Within DFT-r2SCAN, Nb2AlLi7O10 [P2/c, No. 13] is found to have a density of 3.84 g/cm³, an energy above competing phases of 41 meV/atom and a cohesive energy of 5.45 eV/atom.
Sn2TiO6 [P42/mnm, No. 136] was studied in DFT-r2SCAN, where its density equals 6.10 g/cm³, its energy above competing phases equals 33 meV/atom and its cohesive energy equals 5.46 eV/atom.
WTiInN2 [Amm2, No. 38] was studied in DFT-r2SCAN, where its density equals 9.01 g/cm³, its cohesive energy equals 5.83 eV/atom and its states at Fermi level equals 0.36 per eV per atom.
Within DFT-r2SCAN, Sr2As2O2Se3 [C2/m, No. 12] is found to have a density of 4.918 g/cm³, a mean distance to the nearest neighbour of 2.245 Å, a lattice constant a of 13.27 Å, a lattice constant b of 3.914 Å, a lattice constant c of 9.430 Å and a β of the conventional cell of 125.0 °.
Within r2SCAN+rVV10, OsPS [P21/c, No. 14] is found to have a density of 9.29 g/cm³, an energy above competing phases of 71 meV/atom and a cohesive energy of 5.65 eV/atom. In experiments on OsPS (P21/c), the density is 9.24 g/cm³ (arsenopyrite type, 298 K, X-ray density).
Hg7Cd8TcTe8S8 [P1] was studied in r2SCAN+rVV10, where its density equals 6.46 g/cm³, its energy above competing phases equals 157 meV/atom, its cohesive energy equals 2.43 eV/atom and its states at Fermi level equals 0.03 per eV per atom.
Within DFT-r2SCAN, IrMnCsH6 [P4/nmm, No. 129] is found to have a density of 5.22 g/cm³, an energy above competing phases of 8 meV/atom and a cohesive energy of 3.05 eV/atom.
Within DFT-r2SCAN, RhPSe [P213, No. 198] is found to have a density of 7.148 g/cm³, a mean distance to the nearest neighbour of 2.329 Å, a lattice constant a of 5.826 Å and a mean distance from the P site to its 4 nearest neighbours of 2.352 Å. Experimentally, it has a density of 7.26 g/cm³ (pyrite type, 298 K, ordered, X-ray density) and a = 5.795 Å (pyrite type, 298 K, ordered).
Within r2SCAN+rVV10, SnCaN2 [I-42d, No. 122] is found to have a density of 5.00 g/cm³ and a cohesive energy of 4.44 eV/atom.
BeB7P8 [F-43m, No. 216] was studied in DFT-r2SCAN, where its density equals 2.87 g/cm³, its energy above competing phases equals 82 meV/atom, its cohesive energy equals 5.03 eV/atom and its states at Fermi level equals 0.16 per eV per atom.
In5CuAu4 [P3m1, No. 156] was studied in DFT-r2SCAN, where its density equals 10.41 g/cm³, its mean distance to the nearest neighbour equals 2.764 Å, its lattice constant a equals 4.307 Å, its lattice constant c equals 14.16 Å and its mean distance from the Au site to its 12 nearest neighbours equals 3.344 Å.
Na2CuP [Cmcm] was studied in DFT-r2SCAN, where its density equals 3.01 g/cm³, its energy above competing phases equals -37 meV/atom and its cohesive energy equals 2.83 eV/atom.